First-principles data

Cd4S3O [Cm]
functional: PBEsol
polycrystalline shear wave velocity: 1.743 km s⁻¹
θD^el: 208.1 K

CsLiAgCl2I [P21]
functional: PBEsol
polycrystalline shear wave velocity: 0.922 km s⁻¹
θD^el: 97.66 K

B2Al4Sb5As [P3m1]
functional: HSE06
polycrystalline shear wave velocity: 3.034 km s⁻¹
θD^el: 345.3 K

MgV2S2O4 [C2/m]
functional: PET-OMAD-S (machine-learned potential)
polycrystalline shear wave velocity: 2.509 km s⁻¹
θD^el: 332.4 K

Eu2Mg4AgAu [Amm2]
functional: PET-OMat-S (machine-learned potential)
polycrystalline shear wave velocity: 1.805 km s⁻¹
θD^el: 203.9 K

Mn5Cu [Cmmm]
functional: PBEsol
polycrystalline shear wave velocity: 3.601 km s⁻¹
θD^el: 537.0 K

Hf2ZrTi3Al6 [C2/m]
functional: PET-OMat-S (machine-learned potential)
polycrystalline shear wave velocity: 3.195 km s⁻¹
θD^el: 406.5 K

Ca2Rh [I4/mcm]
functional: HSE06
polycrystalline shear wave velocity: 2.320 km s⁻¹
θD^el: 260.4 K